First-principles data

Pb6STeSe4 (space group Cm)
functional: GFN1-xTB (tight binding)
unit cell volume (Z = 2): 629.7 Å³

HgMgNa4F8 (space group F-43m)
functional: r²SCAN
unit cell volume: 780.6 Å³
number of formula units Z: 4

OsSi (space group Pm-3m)
functional: GGA-PBE
conventional cell volume (2 atoms): 25.87 Å³

strontium chloride (SrCl2) (space group R-3m)
functional: rev-vdW-DF2
cell volume V (hexagonal axes): 533.1 Å³
number of atoms in the cell: 18
volume per atom: 29.62 Å³

RuTcTa2 (space group Fm-3m)
functional: r²SCAN
unit-cell volume (16 atoms): 252.5 Å³

VCuNaS3 (space group Pnma)
functional: r²SCAN
cell volume V (Z = 4): 467.5 Å³

CuBiSeCl2 (space group Cmcm)
functional: optB88-vdW
volume of the conventional unit cell: 478.3 Å³
number of formula units Z: 4
volume per atom: 23.92 Å³

Tl2TcI4Br2 (space group C2/m)
functional: r2SCAN+rVV10
conventional cell volume (18 atoms): 617.4 Å³